1. Ba2Mo2NO5 (space group P4/mmm): vdW-DF3-opt1 near-Fermi-level density of states (DOS, window half-width ≈ 0.2 eV) 0.258 states/eV per atom
2. Ta6MnRu5 (space group Immm): r2SCAN electric field gradient Vzz at Mn 0.20 ×10²¹ V/m², electric field gradient asymmetry η at the manganese nucleus 0.58, Mn quadrupolar coupling constant CQ (absolute value) 1.58 MHz, maximum manganese nuclear quadrupole resonance (NQR) frequency 0.449 MHz
3. CoMnB2(102) surface (space group Pmc2_1): r2SCAN surface formation energy 2.0 J/m²
4. 2H-NbSe2 (space group P63/mmc), +4.5% biaxial strain in the (0001) plane: GFN1-xTB (tight binding) near-Fermi-level density of states (DOS, window half-width ≈ 0.2 eV) 1.681 states/eV per atom, ⟨σ∥⟩ (tension positive) 4.106 GPa
5. FeScAs2O8 (space group I-4m2), 300 K: r2SCAN+U κph ∥ a 3.3 W/mK, κ_lat (b axis) 3.3 W/mK, lattice thermal conductivity κl in the c direction 3.4 W/mK
6. ordered LaIn1.5Al0.5 (space group Fmmm): r2SCAN Re(ε) at 633 nm -5.4, ε2 at 633 nm 21
7. ordered Mg0.125Zn0.875O (space group Cm): r2SCAN cell volume per atom 12 Å^3/atom
8. LuY3Ba4O10 (space group Cm), ε_biax = -2% in the (010) plane: r2SCAN first-shell Ba bond distance (max.) 2.938 angstrom, (010) out-of-plane strain 1.992 %
9. Sc5TiAu4 (space group P4/mmm): r2SCAN shortest Sc–Au distance 2.92 angstrom, shortest Sc–Ti distance 3.05 angstrom
10. Cd2Ni3Y3N2 (space group R-3m): PET-OMat-S (machine-learned potential) formation energy from the elements -0.4 eV atom⁻¹
11. AlSrSi2 (space group P-3m1): MS2 (remark: doubtful) near-Fermi-level density of states (DOS, window half-width ≈ 0.2 eV) 0.164 states/eV per atom
12. GaFeGe (space group Fddd): r2SCAN ρλ along the worst axis 37.9 ×10⁻¹⁶ Ω m²